Calculated properties

HSE predicts that SnGe4O9 (P321) has a total magnetic moment of 0.00 μB per formula unit.
r²SCAN predicts that Cr3CoAs4 (P2/m) has a total spin moment of 3.8 μB/formula unit.
HSE gives TlLuS2 (P63/mmc) a magnetic moment per formula unit of 0.00 μB.
r²SCAN gives Bi2HgPuO8 (Cmmm) a net magnetic moment of 0.00 μB per formula unit.